r2SCAN+rVV10 gives BiO(NO$_{3}$) (space group Aem2) a hole mass along the b-axis of 1.9 m_0, a m*$_{h}$,∥c of 6.4 m_0 and a m$_{h}$* along a of 33 m_0. r2SCAN shifted to the HSE06 gap predicts that Zr$_{2}$Rh$_{2}$BiSb (space group Pm) has a calculated absorption onset relative to the band gap of 0.63 eV, a direct absorption onset at α = 10 μm⁻¹ of 2.18 eV, an α at 589 nm (direct transitions only) of 2.6 per μm and a photovoltaic efficiency limit of a 0.5 μm film from direct optical transitions of 15.3 %. r²SCAN predicts that Ba5Sn2As (space group I4/mcm) has a Fermi-level density of states g(E$_{F}$) in the presence of SOC of 0.04 per eV per atom. r²SCAN predicts that Ga7Sn (space group Fm-3m) has a Fermi-level density of states g(E$_{F}$) in the presence of SOC of 0.40 per eV per atom. r²SCAN gives a (10-10)-oriented rhombohedral BaBiO$_{3}$ surface (space group R-3) (3.6 Å thick film) a CBM depth below vacuum of 3.8 eV. r2SCAN+U predicts that Sr$_{3}$CrTa$_{2}$O$_{9}$ (space group P-3m1) has a μ$_{0M}$ of 0.12 T and a DOS spin polarization at E$_{F}$ of -100 %. r²SCAN gives BaZn$_{2}$Si$_{2}$O$_{7}$ (space group Cmcm) a modulus of rigidity of 29.8 GPa, a Young's modulus of 81.1 GPa, a Poisson's ratio ν of 0.36, a density of 4.31 g/cm3, a B of 90.4 GPa and a universal anisotropy index A^U of 1.2. r²SCAN predicts that ScAuIn (space group P-62c) has a mean Sc Bader volume of 11.9 Å3, a mean Au Bader volume of 27.5 Å3 and a mean In Bader volume of 21.7 Å3. r²SCAN predicts that SrSe$_{2}$O$_{5}$ (space group P-1) has an ε(0) of 8. r²SCAN predicts that Ca$_{2}$Cu$_{3}$AuSn$_{4}$ (space group P-4m2) has an intraband plasma frequency of 5.66 eV, an rms electron group velocity at E$_{F}$ of 8.79 ×10⁵ m/s, a ρ·λ of 13.9 ×10⁻¹⁶ Ω m², a minimum plasma frequency of 5.11 eV, a plasma frequency along the direction where it is highest of 5.91 eV and a best-axis ρλ of 12.6 ×10⁻¹⁶ Ω m². r²SCAN predicts that Ni$_{2}$PtSb$_{6}$ (space group P-31m) has a Fermi-level density of states g(E$_{F}$) in the presence of SOC of 0.28 per eV per atom. r²SCAN predicts that Ba2Pd (space group P-3m1) has a density of 4.52 g/cm3, a decomposition energy (negative if stable) of -19 meV atom⁻¹, a crystal binding energy relative to isolated atoms of 3.18 eV/atom and a Fermi-level density of states of 0.46 per eV per atom.